crystal	space group	functional	remark	magnetic moment [μB per formula unit]
CoAgNi4Ga2	I4/mmm, no. 139	vdW-DF-cx	another spin order may be lower	1.93
SnAs2Te4	R-3m, no. 166	r2SCAN+rVV10	-	0.00
AsTeSe	C2/m, no. 12	r2SCAN+rVV10	-	0.00
MnZnSn2O6	R3, no. 146	HISS	other calculations of this phase find no net moment	5.0
PuTe	Fm-3m	LDA	other calculations of this phase find no net moment	5.77
Cs3Cu4Se4	Pm, no. 6	r2SCAN+rVV10	-	0.00
CaAl2C2	P63/mmc, no. 194	r²SCAN	-	0.00
La3InTe2	Immm	r2SCAN+rVV10	-	0.00